Simulation summary

r2SCAN, harmonic, at constant volume gives Sc₂Te (space group Pnma, no. 62) a harmonic heat capacity CV at 298 K (r2SCAN) of 70.8 J/(mol K).

r2SCAN, harmonic, at constant volume gives ZrWN₂ (space group Pnma, no. 62) a harmonic heat capacity CV at 298 K (r2SCAN) of 76.8 J/(mol K).

r2SCAN+rVV10, harmonic, at constant volume gives TaMoTe₄ (space group Pmn2₁, no. 31) a harmonic heat capacity CV at 298 K (r2SCAN) of 143.4 J/(mol K).

r2SCAN+rVV10, harmonic, at constant volume gives Y₂PtSe₅ (space group Pbam, no. 55) a harmonic heat capacity CV at 298 K (r2SCAN) of 190.4 J/(mol K).

r2SCAN+rVV10, harmonic, at constant volume predicts that CsBi₃Se₅ (space group Pnma, no. 62) has a harmonic heat capacity CV at 298 K (r2SCAN) of 219.6 J/(mol K).

r2SCAN, harmonic, at constant volume gives HfZn (space group Pm-3m, no. 221) a harmonic heat capacity CV at 298 K (r2SCAN) of 48.0 J/(mol K).

r2SCAN, harmonic, at constant volume predicts that Heusler Ni₂VAl has a harmonic heat capacity CV at 298 K (r2SCAN) of 91.2 J/(mol K).

r2SCAN, harmonic, at constant volume predicts that filled Re3B-type V₃PN (element: V) has a harmonic heat capacity CV at 298 K (r2SCAN) of 100.5 J/(mol K).

r2SCAN, harmonic, at constant volume predicts that CaCu5-type ThNi₅ has a harmonic heat capacity CV at 298 K (r2SCAN) of 139.8 J/(mol K).

r2SCAN, harmonic, at constant volume predicts that antiperovskite La₃PbC has a harmonic heat capacity CV at 298 K (r2SCAN) of 119.5 J/(mol K).

r2SCAN, harmonic, at constant volume gives Ce₂AsO₂ (space group P-3m1, no. 164) a harmonic heat capacity CV at 298 K (r2SCAN) of 113.0 J/(mol K).

r2SCAN, harmonic, at constant volume predicts that Ti₂Ir₄BeZn (space group R-3m, no. 166) (element: Zn) has a harmonic heat capacity CV at 298 K (r2SCAN) of 181.6 J/(mol K).